DFT results

chalcopyrite ZnSiP2 in I-42d, temperature: 300 / Boltzmann equation in the hybrid HSE06 / mean lattice thermal conductivity at 300 K by the Boltzmann equation in HSE06 27.46 W/(m K) / lattice thermal conductivity in its worst direction at 300 K by the Boltzmann equation in HSE06 27.19 W/(m K) / ratio of the best direction's lattice thermal conductivity to the worst's at 300 K by the Boltzmann equation in HSE06 1.03 / mean width of the phonons, as a share of their frequency, at 300 K by the Boltzmann equation in HSE06 0.62 % / share of the lattice thermal conductivity that is tunnelling between modes at 300 K by the Boltzmann equation in HSE06 0.57 %